Task: estimate the r2SCAN+rVV10 result for monoclinic Rb3TiBr7 (Cm, No. 8).
Answer: electron effective mass m_n* (density of states) 8.2 m_0, electron effective density of states (Nc) at 300 K 5.9e+20 per cm³, energy separation to the next conduction band 0.00 eV, m_h* 4.8 m_0, m_h* (DOS) 11 m_0 and 300 K effective density of valence-band states N_V 9.5e+20 per cm³

Task: estimate the r²SCAN result for monoclinic Ca3UO6 (P21/c, No. 14).
Answer: electron effective mass m_n* (density of states) 36 m_0, electron effective density of states (Nc) at 300 K 5.4e+21 per cm³, energy separation to the next conduction band 0.00 eV, m_h* 2.8 m_0, m_h* (DOS) 3.1 m_0 and 300 K effective density of valence-band states N_V 1.4e+20 per cm³

Task: estimate the r2SCAN+rVV10 result for cubic Ca4P2Te (Fd-3m, No. 227).
Answer: electron effective mass m_n* (density of states) 0.64 m_0, electron effective density of states (Nc) at 300 K 1.3e+19 per cm³, energy separation to the next conduction band 0.78 eV, m_h* 2.5 m_0, m_h* (DOS) 8.7 m_0 and 300 K effective density of valence-band states N_V 6.4e+20 per cm³

Task: estimate the r2SCAN+rVV10 result for Bi2PoSe2 (R3m).
Answer: electron effective mass m_n* (density of states) 0.17 m_0, electron effective density of states (Nc) at 300 K 1.7e+18 per cm³, energy separation to the next conduction band 0.87 eV, m_h* 0.31 m_0, m_h* (DOS) 0.37 m_0 and 300 K effective density of valence-band states N_V 5.7e+18 per cm³

Task: estimate the r²SCAN result for monoclinic Ca2MgTeO6 (C2/m, No. 12).
Answer: electron effective mass m_n* (density of states) 0.56 m_0, electron effective density of states (Nc) at 300 K 1e+19 per cm³, energy separation to the next conduction band 2.34 eV, m_h* 2.0 m_0, m_h* (DOS) 3.0 m_0 and 300 K effective density of valence-band states N_V 1.3e+20 per cm³

Task: estimate the r2SCAN+rVV10 result for monoclinic C6H4BCl3N2Se (C2/m, No. 12).
Answer: electron effective mass m_n* (density of states) 5.3 m_0, electron effective density of states (Nc) at 300 K 3e+20 per cm³, energy separation to the next conduction band 0.25 eV, m_h* 3.0 m_0, m_h* (DOS) 4.3 m_0 and 300 K effective density of valence-band states N_V 2.3e+20 per cm³

Q: What does r2SCAN+U give for rhombohedral NiSiF6 (R-3, No. 148)?
A: The electron effective mass m_n* (density of states) is 11 m_0, the electron effective density of states (Nc) at 300 K is 8.6e+20 per cm³, the energy offset of the next same-spin conduction band is 0.05 eV, the exchange splitting between the conduction band minima of the two spin channels is 1.77 eV, the m_h* is 6.2 m_0 and the m_h* (DOS) is 7.7 m_0.

Task: estimate the r2SCAN+rVV10 result for rhombohedral CsNpBr6 (R-3m, No. 166).
Answer: electron effective mass m_n* (density of states) 3.6 m_0, electron effective density of states (Nc) at 300 K 1.7e+20 per cm³, energy offset of the next same-spin conduction band 0.05 eV, m_h* 5.0 m_0, m_h* (DOS) 5.1 m_0 and 300 K effective density of valence-band states N_V 2.9e+20 per cm³

Task: estimate the r2SCAN+U result for tetragonal ScSnMoO6 (P42nm, No. 102).
Answer: electron effective mass m_n* (density of states) 8.1 m_0, electron effective density of states (Nc) at 300 K 5.8e+20 per cm³, energy offset of the next same-spin conduction band 0.09 eV, m_h* 8.4 m_0, m_h* (DOS) 11 m_0 and 300 K effective density of valence-band states N_V 9.4e+20 per cm³

Task: estimate the r²SCAN result for K2PbUO6 (Fm-3m).
Answer: electron effective mass m_n* (density of states) 41 m_0, electron effective density of states (Nc) at 300 K 6.6e+21 per cm³, energy separation to the next conduction band 0.01 eV, m_h* 1.6 m_0, m_h* (DOS) 11 m_0 and 300 K effective density of valence-band states N_V 9.6e+20 per cm³

Q: What does r2SCAN+rVV10 give for trigonal Sc3TeCl7 (P3m1, No. 156)?
A: The electron effective mass m_n* (density of states) is 7.6 m_0, the electron effective density of states (Nc) at 300 K is 5.2e+20 per cm³, the energy separation to the next conduction band is 0.00 eV, the m_h* is 3.1 m_0, the m_h* (DOS) is 4.7 m_0 and the 300 K effective density of valence-band states N_V is 2.6e+20 per cm³.

Q: What does r2SCAN+rVV10 give for rhombohedral Rb4CaCl6 (R-3c, No. 167)?
A: The electron effective mass m_n* (density of states) is 0.45 m_0, the electron effective density of states (Nc) at 300 K is 7.6e+18 per cm³, the energy separation to the next conduction band is 1.04 eV, the m_h* is 21 m_0, the m_h* (DOS) is 21 m_0 and the 300 K effective density of valence-band states N_V is 2.4e+21 per cm³.

Q: What does r²SCAN give for EuBO3 (P-1)?
A: The electron effective mass m_n* (density of states) is 9.7 m_0, the electron effective density of states (Nc) at 300 K is 7.6e+20 per cm³, the energy offset of the next same-spin conduction band is 0.01 eV, the exchange splitting between the conduction band minima of the two spin channels is 4.00 eV, the m_h* is 3.4 m_0 and the m_h* (DOS) is 3.1 m_0.

Q: What does r²SCAN give for tetragonal Rb3Ca2F7 (I4/mmm, No. 139)?
A: The electron effective mass m_n* (density of states) is 0.57 m_0, the electron effective density of states (Nc) at 300 K is 1.1e+19 per cm³, the energy separation to the next conduction band is 1.30 eV, the m_h* is 16 m_0, the m_h* (DOS) is 16 m_0 and the 300 K effective density of valence-band states N_V is 1.6e+21 per cm³.

Task: estimate the r²SCAN result for δ-Al(OH)3.
Answer: electron effective mass m_n* (density of states) 0.43 m_0, electron effective density of states (Nc) at 300 K 7.1e+18 per cm³, energy separation to the next conduction band 2.71 eV, m_h* 8.7 m_0, m_h* (DOS) 15 m_0 and 300 K effective density of valence-band states N_V 1.5e+21 per cm³

Task: estimate the r2SCAN+U result for rhombohedral Li2MnGe3O8 (R-3m, No. 166).
Answer: electron effective mass m_n* (density of states) 0.40 m_0, electron effective density of states (Nc) at 300 K 6.4e+18 per cm³, energy offset of the next same-spin conduction band 1.17 eV, m_h* 25 m_0, m_h* (DOS) 23 m_0 and 300 K effective density of valence-band states N_V 2.7e+21 per cm³

Q: What does r2SCAN+rVV10 give for Sr3As4 (Fdd2)?
A: The electron effective mass m_n* (density of states) is 0.53 m_0, the electron effective density of states (Nc) at 300 K is 9.8e+18 per cm³, the energy separation to the next conduction band is 0.00 eV, the m_h* is 1.5 m_0, the m_h* (DOS) is 2.5 m_0 and the 300 K effective density of valence-band states N_V is 1e+20 per cm³.

Q: What does r²SCAN give for orthorhombic Tl2BaCeF8 (Pmmm, No. 47)?
A: The electron effective mass m_n* (density of states) is 20 m_0, the electron effective density of states (Nc) at 300 K is 2.3e+21 per cm³, the energy separation to the next conduction band is 0.07 eV, the m_h* is 3.8 m_0, the m_h* (DOS) is 5.0 m_0 and the 300 K effective density of valence-band states N_V is 2.8e+20 per cm³.

Task: estimate the r²SCAN result for monoclinic LiMgHgF6 (C2/c, No. 15).
Answer: electron effective mass m_n* (density of states) 16 m_0, electron effective density of states (Nc) at 300 K 1.6e+21 per cm³, energy offset of the next same-spin conduction band 0.00 eV, m_h* 4.7 m_0, m_h* (DOS) 9.1 m_0 and 300 K effective density of valence-band states N_V 6.9e+20 per cm³

Task: estimate the r²SCAN result for tetragonal PmZnSbO (P4/nmm, No. 129).
Answer: electron effective mass m_n* (density of states) 0.32 m_0, electron effective density of states (Nc) at 300 K 4.5e+18 per cm³, energy separation to the next conduction band 0.91 eV, m_h* 0.34 m_0, m_h* (DOS) 2.6 m_0 and 300 K effective density of valence-band states N_V 1.1e+20 per cm³

Q: What does r2SCAN+U give for monoclinic LiGaVO4 (C2/m, No. 12)?
A: The electron effective mass m_n* (density of states) is 1.9 m_0, the electron effective density of states (Nc) at 300 K is 6.8e+19 per cm³, the energy offset of the next same-spin conduction band is 0.19 eV, the exchange splitting between the conduction band minima of the two spin channels is 0.63 eV, the m_h* is 3.3 m_0 and the m_h* (DOS) is 3.9 m_0.

Task: estimate the r2SCAN+rVV10 result for monoclinic C11H11N3O2 (Cc, No. 9).
Answer: electron effective mass m_n* (density of states) 6.6 m_0, electron effective density of states (Nc) at 300 K 4.2e+20 per cm³, energy separation to the next conduction band 0.03 eV, m_h* 19 m_0, m_h* (DOS) 9.8 m_0 and 300 K effective density of valence-band states N_V 7.7e+20 per cm³

Q: What does r2SCAN+rVV10 give for monoclinic RbGaS2 (C2/c, No. 15)?
A: The electron effective mass m_n* (density of states) is 0.33 m_0, the electron effective density of states (Nc) at 300 K is 4.7e+18 per cm³, the energy separation to the next conduction band is 0.28 eV, the m_h* is 1.8 m_0, the m_h* (DOS) is 3.4 m_0 and the 300 K effective density of valence-band states N_V is 1.6e+20 per cm³.

Q: What does r2SCAN+rVV10 give for monoclinic Fr5NpO6 (C2/m, No. 12)?
A: The electron effective mass m_n* (density of states) is 33 m_0, the electron effective density of states (Nc) at 300 K is 4.7e+21 per cm³, the energy separation to the next conduction band is 0.90 eV, the m_h* is 2.0 m_0, the m_h* (DOS) is 4.0 m_0 and the 300 K effective density of valence-band states N_V is 2e+20 per cm³.